DFT results

DFT (PBEsol) gives Au2In [P63/mmc] a volume of the unit cell of 111.9 Å³ and a number of formula units Z of 2.

DFT (PBE) predicts that Ba₂Sn₂N₃F₃ [Cm] has a volume of the unit cell of 346.9 Å³ and a number of formula units Z of 2.

DFT (PBEsol) predicts that NpFe₂Si₂ [I4/mmm] (remark: doubtful) has a volume of the unit cell of 141.7 Å³ and a number of atoms in the cell of 10.

DFT (PBE) predicts that HfVSi₂ [Pmmm] has a volume of the unit cell of 61.37 Å³ and a number of atoms in the cell of 4.

DFT (PBEsol) gives Cs₂Ca₂H₂Cl₃F [Fmmm] a volume of the unit cell (40 atoms) of 984.9 Å³.

DFT (r2SCAN) predicts that Cd3WN4 [I-42m] has a volume of the unit cell (Z = 2) of 243.6 Å³ and a volume per atom of 15.23 Å³.

rev-vdW-DF2 predicts that Cd₃In₃P₃SeS₂ [Cm] has a volume of the unit cell of 644.7 Å³, a number of atoms in the cell of 24 and a volume per atom of 26.86 Å³.

DFT (r2SCAN) gives BaSrMgNbO₆ [F4̄3m] a volume of the unit cell (40 atoms) of 532.8 Å³ and a volume per atom of 13.32 Å³.

DFT (PBEsol) gives AgIn2AsSe2 [I-4m2] a volume of the unit cell of 331.5 Å³, a number of atoms in the cell of 12 and a volume per atom of 27.63 Å³.

DFT (PBEsol) predicts that Gd₃GaO [Pm3̄m] has a volume of the unit cell of 103.8 Å³ and a number of atoms in the cell of 5.

r2SCAN+U gives CaV₄O₈ [C2/m] a volume of the unit cell of 329.7 Å³, a number of atoms in the cell of 26 and a volume per atom of 12.68 Å³.

TM gives Mg₃CdO₄ [C2/m] a volume of the unit cell (16 atoms) of 165.7 Å³.

DFT (r2SCAN) gives AgAlO2 [Pna21] a volume of the unit cell (Z = 4) of 203.7 Å³.

DFT (PBEsol) predicts that BaC₂ (barium dicarbide) [C2/m] has a volume of the unit cell (Z = 4) of 270.0 Å³.

PET-OMat-S+D3(BJ) (machine-learned potential) predicts that MgGeSb2 [Pna21] has a volume of the unit cell (16 atoms) of 499.0 Å³.

MACE-MPA-0 (machine-learned potential) gives TiRuO₃ [R3c] a volume of the unit cell (hexagonal axes) of 313.2 Å³, a number of formula units Z of 6 and a volume per atom of 10.44 Å³.